Calculated properties

Q: What does PBEsol give for Au6CuIn2 (space group P42/mnm)?
A: The enthalpy of formation is -0.12 eV atom⁻¹.

Q: What does r²SCAN+rVV10 give for rhombohedral tellurium disulfide (space group R-3m)?
A: The enthalpy of formation is 0.09 eV atom⁻¹.

Task: estimate the r2SCAN result for orthorhombic RhPdSn₂ intermetallic (space group Pmc2₁).
Answer: enthalpy of formation -0.51 eV atom⁻¹

Q: What does r2SCAN give for triclinic strontium tin selenide (SrSn₂Se₅) (space group P-1)?
A: The enthalpy of formation is -0.83 eV atom⁻¹.

Q: What does r2SCAN give for Ba4Y2Cu7O15 (space group Cmmm)?
A: The enthalpy of formation is -1.97 eV atom⁻¹.

Q: What does optB88-vdW give for monoclinic antimony pentoxide (space group C2/c)?
A: The enthalpy of formation is -1.37 eV atom⁻¹.
Measurements on it find a formation enthalpy of -232 kcal/mol (298 K).

Q: What does r2SCAN give for monoclinic potassium protactinium iridium oxide (K₂PaIr₃O₁₂) (space group C2)?
A: The enthalpy of formation is -1.54 eV atom⁻¹.

Task: estimate the r2SCAN result for triclinic Ca₁₂CoMn₃Zr₁₆O₄₈ (space group P1).
Answer: enthalpy of formation -3.39 eV atom⁻¹

Q: What does WC give for tetragonal cadmium vanadium oxide (CdVO₃) (space group I4/mcm) (remark: doubtful: it includes the strain energy of another functional's geometry)?
A: The enthalpy of formation is -1.94 eV atom⁻¹.

Task: estimate the r²SCANh result for Zn5AlV5O18(CO3) (space group P1) (no spin).
Answer: enthalpy of formation -2.20 eV atom⁻¹

Q: What does r2SCAN give for TiMo2Ga2B4 (space group Immm)?
A: The enthalpy of formation is -0.58 eV atom⁻¹.

Task: estimate the r2SCAN result for monoclinic magnesium zinc cadmium selenide (MgZn₅CdSe₇) (space group Cm).
Answer: enthalpy of formation -0.91 eV atom⁻¹